Calculated properties

r2SCAN+rVV10 run on TlCr2Se4 [P2/m] finished: unit cell volume (7 atoms) = 173.4 Å³
r²SCAN run on BeCN2 [Cmc21] finished: unit cell volume = 151.0 Å³, number of formula units Z = 4
LAK run on B1 SrS finished: unit cell volume (8 atoms) = 224.4 Å³
PET-OMAD-S (machine-learned potential) run on Rb2MgCdAs2 [P-4m2] finished: unit cell volume (6 atoms) = 169.3 Å³
MACE-MPA-0 (machine-learned potential) run on LiAgMn2TiSe6 [P312] finished: unit cell volume (Z = 1) = 227.8 Å³, volume per atom = 20.71 Å³
PET-MAD-S 1.6+D3(BJ) (machine-learned potential) run on ZnI2 [P-3m1] finished: unit cell volume = 94.57 Å³, number of atoms in the cell = 3
r2SCAN+rVV10 run on Mg3VS4 [R-3m] finished: unit cell volume (hexagonal axes) = 409.7 Å³, number of formula units Z = 3
GGA-PBE run on YMn6Sn2Si2Ge2 [P6/mmm] finished: unit cell volume = 198.0 Å³, number of formula units Z = 1
r²SCAN run on HfNbN2 [P-6m2] finished: unit cell volume = 44.23 Å³, number of atoms in the cell = 4
BEEF-vdW run on W4SiC2P [P-6m2] finished: unit cell volume = 103.3 Å³, number of atoms in the cell = 8
GGA-PBEsol run on ZrO2 [Pbcn] finished: unit cell volume (Z = 4) = 146.9 Å³, volume per atom = 12.24 Å³
SevenNet-0 (machine-learned potential) run on MgCdW2O8 [P2] finished: unit cell volume = 149.0 Å³, number of formula units Z = 1
r²SCAN run on CsK7 [Fm-3m] finished: unit cell volume = 2622 Å³, number of formula units Z = 4
GGA-PBEsol run on PbSi5C6 [Pmm2] finished: unit cell volume = 136.5 Å³, number of formula units Z = 1
GGA-PBEsol run on CoTiRhSe4 [Cm] finished: unit cell volume = 238.2 Å³, number of atoms in the cell = 14
MACE-MPA-0 (machine-learned potential) run on TaW [Pm-3m] finished: unit cell volume (Z = 1) = 34.17 Å³